| Formula | Symmetry | Theory | r2SCAN electron-phonon resistivity at 300 K in the lowest-resistivity direction [μΩ-cm] |
|---|---|---|---|
| Li4MgGa | P6/mmm | r2SCAN | 14.97 |